Simulation summary

| crystal | space group | method | result |
|---|---|---|---|
| Zn2Pb3S3Se2 | No. 166 | r2SCAN meta-GGA | median of the energy distribution of optical transitions 3.495 eV |
| LaSc3Pt2 | No. 26 | r2SCAN meta-GGA | unscreened Drude plasma frequency ħω_p 1.78 eV; unscreened plasma energy (minimum over polarisation directions) 1.50 eV; lowest plasmon excitation energy 12.31 eV; −Re(ε)/Im(ε) at a wavelength of 633 nm 0.20; solar absorptance αs (opaque) 45 %; daylight transmittance of a 10 nm film 31 % |
| NiMn5O12 | C2/m | r2SCAN+U+rVV10 | hole eff. mass (in-plane) 3.2 m0; hole density-of-states effective mass 9.4 m0; effective density of states for holes at T = 300 K 7.3e+20 per cm³; spacing between the uppermost valence band and the next one of like spin 0.01 eV; energy distance to the opposite-spin VBM 0.20 eV |
| K3MoO3F3 | No. 146 | DFT (PBEsol) | wavenumber of the lowest-lying optical phonon at the Brillouin zone centre (negative if imaginary) 81.71 1/cm; mean high-frequency relative permittivity 2.501; directionally averaged long-wavelength refractive index 1.582; refractive index difference ne − no -0.075 |